Computed values

With PBEsol+DMFT, we obtain for V2Zn3HgGa2 (Fmmm) a Sommerfeld constant of 12.280 mJ/(mol K²).